Ta3Hf in Cmmm, #65 was studied in PBEsol, where its unit cell volume equals 147.6 Å³ and its number of atoms in the cell equals 8. Within r2SCAN, Rh5Ag2 in I4/mmm, #139 is found to have a volume of the conventional unit cell of 205.5 Å³ and a number of atoms in the cell of 14. MgK2GeO4 in I-4, #82 was studied in PBEsol, where its cell volume V (Z = 2) equals 246.7 Å³. AlCaRbF6 in F-43m, #216 was studied in r2SCAN0, where its cell volume V equals 536.4 Å³ and its number of formula units Z equals 4. Within PBEsol, CuNi2Y2 in Immm, #71 is found to have a volume of the conventional unit cell (10 atoms) of 172.6 Å³. ZrHfSi2O8 in C2/m, #12 was studied in SevenNet-0 (machine-learned potential), where its unit-cell volume equals 335.2 Å³ and its number of formula units Z equals 2. Within PET-OMat-S (machine-learned potential), HfTiO4 in Pc is found to have a cell volume (12 atoms) of 131.6 Å³. Within MACE-MPA-0 (machine-learned potential), La2ZnBaO5 in Immm, #71 is found to have a unit-cell volume of 288.6 Å³, a number of formula units Z of 2 and a volume per atom of 16.03 Å³.